formula	symmetry	functional	result
Y4ScNi2Bi	I4/mcm	r2SCAN	cell volume V 780.8 Å³; number of atoms in the cell 32
TaO2	I41/amd	PBEsol	cell volume V (12 atoms) 139.9 Å³
ZrAg9	C2/m	r2SCAN	cell volume V 354.0 Å³; number of atoms in the cell 20
BiMoO3	P21/c	r2SCAN+rVV10	cell volume V (80 atoms) 1187 Å³; volume per atom 14.84 Å³
platinum diiodide (PtI2)	R-3	r2SCAN+rVV10	cell volume V (hexagonal axes) 1003 Å³; number of formula units Z 9
TiNi	P4/mmm	MEAM (force field)	cell volume V (Z = 1) 26.98 Å³
YScAlN3	P3m1	MACE-MPA-0 (machine-learned potential)	cell volume V 138.0 Å³; number of formula units Z 2; volume per atom 11.50 Å³
Hf3VC4	Pm-3m	rev-vdW-DF2	cell volume V (8 atoms) 93.08 Å³
MgLu2TiO6	P4/mmm	SevenNet-l3i5 (machine-learned potential)	cell volume V (10 atoms) 113.1 Å³
CoAuCu2Sn4	P2/m	PBEsol	cell volume V 150.1 Å³; number of atoms in the cell 8
ZrPt2S2Se4	P-3m1	rev-vdW-DF2	cell volume V (9 atoms) 194.9 Å³; volume per atom 21.66 Å³
YCoC	P42/mmc	r2SCAN	cell volume V 183.5 Å³; number of formula units Z 4